Computed values

Task: estimate the DFT-r2SCAN result for CuAgSr₂S₂F₂ (P4̄m2).
Answer: nearest-neighbour Sr–F distance 2.47 angstrom, nearest-neighbour Ag–S distance 2.56 angstrom and nearest-neighbour Cu–S distance 2.56 angstrom

Q: What does r2SCAN+U give for ZrFeSbO₆ (P312)?
A: The nearest-neighbour Sb–O distance is 1.98 angstrom, the nearest-neighbour Fe–O distance is 2.02 angstrom and the nearest-neighbour Zr–O distance is 2.13 angstrom.

Task: estimate the r2SCAN+U result for Al4VO7 (Cmcm).
Answer: nearest-neighbour Al–O distance 1.74 angstrom and nearest-neighbour V–O distance 2.09 angstrom

Task: estimate the DFT-r2SCAN result for Ta6VW (I4/mmm).
Answer: nearest-neighbour Ta–V distance 2.79 angstrom, nearest-neighbour Ta–W distance 2.79 angstrom and Ta–Ta nearest-neighbor distance 2.86 angstrom

Q: What does DFT-r2SCAN give for GaHf₂Ge (P2₁/m)?
A: The nearest-neighbour Ga–Ge distance is 2.56 angstrom, the nearest-neighbour Hf–Ga distance is 2.71 angstrom and the nearest-neighbour Hf–Ge distance is 2.73 angstrom.

Q: What does r2SCAN+rVV10 give for La₂CaTe₄ (P2/m)?
A: The nearest-neighbour Ca–Te distance is 3.15 angstrom and the nearest-neighbour La–Te distance is 3.18 angstrom.

Task: estimate the DFT-r2SCAN result for Sr3Pd2Cu4 (C2/m).
Answer: Cu–Cu nearest-neighbor distance 2.39 angstrom, nearest-neighbour Pd–Cu distance 2.51 angstrom and nearest-neighbour Sr–Cu distance 3.22 angstrom

Task: estimate the r2SCAN+rVV10 result for C18H17IO3 (P21).
Answer: nearest-neighbour H–O distance 0.99 angstrom, nearest-neighbour C–H distance 1.08 angstrom, nearest-neighbour C–O distance 1.23 angstrom, C–C nearest-neighbor distance 1.38 angstrom and nearest-neighbour C–I distance 2.12 angstrom

Task: estimate the r2SCAN+rVV10 result for MnBi₂Se₄ (C2/m).
Answer: nearest-neighbour Mn–Se distance 2.59 angstrom and nearest-neighbour Bi–Se distance 2.75 angstrom

Task: estimate the DFT-r2SCAN result for Hf₆ON (P3̄1c).
Answer: nearest-neighbour Hf–N distance 2.22 angstrom and nearest-neighbour Hf–O distance 2.26 angstrom

Task: estimate the DFT-r2SCAN result for Zn₃LaCa (Cmcm).
Answer: Zn–Zn nearest-neighbor distance 2.60 angstrom, nearest-neighbour Ca–Zn distance 3.08 angstrom and nearest-neighbour La–Zn distance 3.25 angstrom

Task: estimate the r2SCAN+rVV10 result for SrRbAs (P4/nmm).
Answer: nearest-neighbour Sr–As distance 3.11 angstrom and nearest-neighbour Rb–As distance 3.40 angstrom

Q: What does DFT-r2SCAN give for InMn₄Nb (F4̄3m)?
A: The Mn–Mn nearest-neighbor distance is 2.49 angstrom, the nearest-neighbour Mn–In distance is 2.93 angstrom and the nearest-neighbour Nb–Mn distance is 2.94 angstrom.

Task: estimate the DFT-r2SCAN result for ZnAu₆Cu₅ (P2/m).
Answer: nearest-neighbour Cu–Au distance 2.69 angstrom and nearest-neighbour Au–Zn distance 2.70 angstrom

Task: estimate the r2SCAN+rVV10 result for CeNaRbS₃ (P2₁/m).
Answer: nearest-neighbour Ce–S distance 2.57 angstrom, nearest-neighbour Na–S distance 2.80 angstrom and nearest-neighbour Rb–S distance 3.19 angstrom

Task: estimate the r2SCAN+rVV10 result for Ca2SnP (Cmcm).
Answer: nearest-neighbour Ca–P distance 2.76 angstrom and Sn–Sn nearest-neighbor distance 3.24 angstrom

Task: estimate the DFT-r2SCAN result for PdSrBaO₄ (I4mm).
Answer: nearest-neighbour Pd–O distance 2.01 angstrom, nearest-neighbour Ba–O distance 2.54 angstrom and nearest-neighbour Sr–O distance 2.54 angstrom

Q: What does r2SCAN+rVV10 give for BaYTe2 (R-3m)?
A: The nearest-neighbour Y–Te distance is 3.12 angstrom and the nearest-neighbour Ba–Te distance is 3.42 angstrom.

Q: What does DFT-r2SCAN give for Fe2Ni6Ir (C2/m)?
A: The nearest-neighbour Fe–Ni distance is 2.46 angstrom, the Ni–Ni nearest-neighbor distance is 2.46 angstrom and the nearest-neighbour Fe–Ir distance is 2.53 angstrom.

Q: What does r2SCAN+rVV10 give for La₆AsSe₅ (C2/m)?
A: The nearest-neighbour La–As distance is 3.01 angstrom and the nearest-neighbour La–Se distance is 3.05 angstrom.

Q: What does DFT-r2SCAN give for SnRhNiLaP (P4/nmm)?
A: The nearest-neighbour Ni–P distance is 2.21 angstrom, the nearest-neighbour Rh–P distance is 2.49 angstrom, the nearest-neighbour Ni–Sn distance is 2.65 angstrom and the nearest-neighbour La–P distance is 3.13 angstrom.

Q: What does r2SCAN+rVV10 give for Ba₂HI₂Cl (P4̄m2)?
A: The nearest-neighbour Ba–Cl distance is 2.98 angstrom, the nearest-neighbour Ba–H distance is 2.98 angstrom and the nearest-neighbour Ba–I distance is 3.64 angstrom.

Task: estimate the r2SCAN+rVV10 result for Sc₂MnRb₂Te₆ (C2/m).
Answer: nearest-neighbour Mn–Te distance 2.77 angstrom, nearest-neighbour Sc–Te distance 2.91 angstrom and nearest-neighbour Rb–Te distance 3.59 angstrom

Q: What does r2SCAN+rVV10 give for AcInSn2Br8 (P-1)?
A: The nearest-neighbour Sn–Br distance is 2.71 angstrom, the nearest-neighbour Ac–Br distance is 3.03 angstrom and the nearest-neighbour In–Br distance is 3.20 angstrom.